According to r2SCAN+rVV10, siliceous ferrierite (SiO₂) in Immm, #71 has a cell volume V of 2023 Å³ and a number of formula units Z of 36.

At the HSEsol level, tetragonal ZrMoO₄ in I4₁/amd, #141 shows a cell volume V of 243.1 Å³ and a number of atoms in the cell of 24.

According to GFN1-xTB (tight binding), In3AlP4 in R3m has a cell volume V (hexagonal axes) of 602.7 Å³ and a number of atoms in the cell of 24.

At the r2SCAN+D4 level, MgZn2In2O6 in Cm shows a cell volume V (22 atoms) of 278.2 Å³.

At the r2SCAN+rVV10 level, monoclinic AgSbTe₃ in C2/m, #12 shows a cell volume V of 575.8 Å³ and a number of formula units Z of 4.

At the r²SCAN level, orthorhombic Cu₂HgGeTe₄ in Fmm2, #42 shows a cell volume V of 918.0 Å³, a number of formula units Z of 4 and a volume per atom of 28.69 Å³.

According to PET-MAD-S 1.6 (machine-learned potential), rock-salt AlAs in Fm-3m has a cell volume V (8 atoms) of 146.5 Å³.

According to GGA-PBEsol, AlB2-type TaB2 in P6/mmm has a cell volume V of 27.15 Å³ and a number of formula units Z of 1.

At the r²SCAN level, cubic KGeI₃ in Pm3̄m, #221 shows a cell volume V of 206.4 Å³ and a number of formula units Z of 1.

According to EAM (force field), tetragonal Co₂NiAl in I4/mmm, #139 has a cell volume V of 98.42 Å³ and a number of formula units Z of 2.

At the r²SCAN level, monoclinic Na₂MgThO₄ in P2/m, #10 shows a cell volume V (8 atoms) of 108.4 Å³.

According to r²SCAN, Sr2ThCu2S5 in C2/m has a cell volume V (20 atoms) of 449.1 Å³.